DFT results

When CsRbCu2F6 (I422) is calculated with PBEsol, the unit cell volume is 304.5 Å³ and the number of atoms in the cell is 20.